Within r2SCAN, BaCoP (space group P2_1/c, monoclinic) is found to have an energy above hull of 123 meV/atom, a cohesive energy of 4.14 eV/atom and a density of 5.34 g/cm³.